DFT results

When rhombohedral Zr₃WFe₈ [R3m, #160] is calculated with DFT (r2SCAN), the cell volume (hexagonal axes) is 517.7 Å³, the number of atoms in the cell is 36 and the volume per atom is 14.38 Å³.
We ran PET-OMAD-S (machine-learned potential) on SnC [R-3m] and found that its cell volume (hexagonal axes) is 196.5 Å³, its number of formula units Z is 6 and its volume per atom is 16.37 Å³.
When cubic Na₃InF₆ [Fm3̄m, #225] is calculated with MACE-MPA-0 (machine-learned potential), the cell volume (40 atoms) is 641.0 Å³ and the volume per atom is 16.03 Å³.
When tetragonal AgSnBi [I4mm, #107] is calculated with PET-OMat-S (machine-learned potential), the cell volume (Z = 2) is 155.6 Å³ and the volume per atom is 25.93 Å³.
When cubic V₁₂W₂SiGe [Fm3̄, #202] is calculated with DFT-PBEsol, the cell volume (64 atoms) is 858.9 Å³.
We ran PET-OMat-S (machine-learned potential) on Ga5PAs4 [R3m] and found that its cell volume (hexagonal axes, 30 atoms) is 696.3 Å³ and its volume per atom is 23.21 Å³.
We ran PET-MAD-S 1.6 (machine-learned potential) on orthorhombic PbSi₂Ge₃ [C222₁, #20] and found that its cell volume (24 atoms) is 584.5 Å³.
When CuCN [R3m] is calculated with hybrid DFT (HSE06), the cell volume (hexagonal axes) is 208.0 Å³ and the number of atoms in the cell is 9.
We ran DFT-PBEsol on orthorhombic Ni₄CuAl₃ [Pmmm, #47] (remark: doubtful: it relaxed to a cell whose proportions differ from the given one's by over 8%) and found that its cell volume is 91.82 Å³ and its number of formula units Z is 1.
We ran MACE-MPA-0 (machine-learned potential) on SnSiO4 [P-421m] and found that its cell volume is 122.1 Å³ and its number of formula units Z is 2.
We ran DFT-PBEsol on LiLa2TaO6 [P21/c] and found that its cell volume (20 atoms) is 254.2 Å³.
We ran PET-OMAD-S (machine-learned potential) on tetragonal ZrV [P4/nmm, #129] and found that its cell volume (Z = 2) is 69.86 Å³.
We ran DFT (r2SCAN) on orthorhombic LaIrGa₂ [Cmcm, #63] and found that its cell volume (16 atoms) is 326.1 Å³.
We ran PET-MAD-S 1.6 (machine-learned potential) on cubic In₂Sn [Fm3̄m, #225] and found that its cell volume (12 atoms) is 372.0 Å³ and its volume per atom is 31.00 Å³.
We ran SevenNet-l3i5 (machine-learned potential) on SrCaTeO5 [Cm] and found that its cell volume is 261.1 Å³, its number of atoms in the cell is 16 and its volume per atom is 16.32 Å³.
When GaB3N2As2 [R3m] is calculated with PET-OMat-S (machine-learned potential), the cell volume (hexagonal axes, Z = 3) is 276.9 Å³ and the volume per atom is 11.54 Å³.
When trigonal CaMgS₂O₈ [P3̄m1, #164] is calculated with vdW-DF3-opt1, the cell volume is 146.6 Å³ and the number of formula units Z is 1.
When L12 CoNi3 [Pm-3m] is calculated with DFT-PBEsol, the cell volume (4 atoms) is 41.51 Å³ and the volume per atom is 10.38 Å³.
We ran r²SCAN+rVV10 on HfZrCN [R3m] and found that its cell volume (hexagonal axes) is 146.9 Å³, its number of atoms in the cell is 12 and its volume per atom is 12.24 Å³.
When tetragonal BaCd₂Sb₂ [I4/mmm, #139] is calculated with HSEsol, the cell volume is 299.3 Å³, the number of formula units Z is 2 and the volume per atom is 29.93 Å³.
We ran revPBE on MgAl2O4 spinel [Fd-3m] and found that its cell volume (56 atoms) is 555.5 Å³ and its volume per atom is 9.920 Å³.
We ran r²SCAN+rVV10 on monoclinic NaUBr₆ [C2/c, #15] and found that its cell volume is 1077 Å³, its number of atoms in the cell is 32 and its volume per atom is 33.67 Å³.
We ran r²SCAN+U on CuGa2O4 [Pmma] and found that its cell volume (Z = 4) is 287.8 Å³.
We ran PET-OMAD-S (machine-learned potential) on cubic LiSc₂Pt [Fm3̄m, #225] and found that its cell volume (16 atoms) is 276.3 Å³ and its volume per atom is 17.27 Å³.
When B2 PdAl [Pm3̄m, #221] is calculated with rVV10, the cell volume (2 atoms) is 29.56 Å³ and the volume per atom is 14.78 Å³.
When monoclinic In₂Ga₂TeSe₂S [Cm, #8] is calculated with HSE06+D3(BJ), the cell volume (16 atoms) is 423.4 Å³.
We ran DFT-PBEsol on orthorhombic Ca₈Bi₃AsO₂ [Amm2, #38] and found that its cell volume (28 atoms) is 702.1 Å³ and its volume per atom is 25.07 Å³.
When trigonal W₃ReS₅Se₃ [P3m1, #156] is calculated with optB88-vdW, the cell volume is 233.9 Å³ and the number of formula units Z is 1.
We ran DFT (r2SCAN) on Y2Mo2O7 [Fd-3m] and found that its cell volume (88 atoms) is 1082 Å³ and its volume per atom is 12.30 Å³.
We ran PET-MAD-S 1.6 (machine-learned potential) on cubic Y₃PbC [Pm3̄m, #221] and found that its cell volume is 118.5 Å³, its number of formula units Z is 1 and its volume per atom is 23.71 Å³.
When rhombohedral K₃B₆O₁₀Cl [R3m, #160] is calculated with DFT (r2SCAN), the cell volume (hexagonal axes) is 778.8 Å³ and the number of atoms in the cell is 60.
When rhombohedral IrNb₃(PO₄)₆ [R3, #146] is calculated with DFT (r2SCAN), the cell volume (hexagonal axes) is 1425 Å³, the number of formula units Z is 3 and the volume per atom is 13.97 Å³.